First-principles data

compound; symmetry; case; method; work function φ [eV]
intermetallic V₁₂CoAl₃(010); Pmmm; top layer V, then V₄CoAl; r2SCAN; 4.17
Ba₂CaReO₆ (barium calcium rhenium oxide); P1̄; (211) slab, top layer O, then O and Ba₂CaReO₂; r2SCAN; 2.88
Fe₃Al₂Ge (iron aluminum germanide); P6₃/mmc; (112̄2) slab; r2SCAN; 4.29
Zr4MnCu; I422; (111) surface; r2SCAN; 3.61